{"compound": "willemite (zinc orthosilicate)", "method": "r2SCAN meta-GGA", "volume of the unit cell (hexagonal axes) [Å³]": 1564, "number of formula units Z": 18}
{"compound": "Hf1 Po1", "space_group": "P63/mmc", "method": "DFT (PBEsol)", "volume of the conventional unit cell (4 atoms) [Å³]": 98.39, "volume per atom [Å³]": 24.60}
{"compound": "tetragonal dimanganese antimonide", "method": "revPBE", "unit cell volume [Å³]": 103.3, "number of formula units Z": 2}
{"compound": "Hf2 O6 Sn1", "space_group": "Immm", "method": "DFT (PBE)", "unit cell volume [Å³]": 199.0, "number of atoms in the cell": 18}